{"formula": "Li3PSe4", "sg": "Pmn2_1, no. 31", "case": "at a pressure of 1.5 GPa", "xc": "M06", "calculated band gap [eV]": 3.77}